Calculated properties

Task: estimate the r2SCAN result for La2CoIrB2 (P21).
Answer: r2SCAN square-wire resistivity ρ (w = 8 nm, T = 300 K) 125.8 micro-ohm cm

Task: estimate the r2SCAN result for Ti$_{3}$Be$_{2}$C$_{4}$ (R-3m, rhombohedral).
Answer: r2SCAN square-wire resistivity ρ (w = 8 nm, T = 300 K) 36.7 micro-ohm cm